First-principles data

VASP (PBEsol) run on ZrC (B1) for C richness = 0.3 finished: mean surface energy = 1.92 J/m², share of {100} facets = 78.9 %, spread of the work function = 149 meV, mean surface stress = 2.34 N/m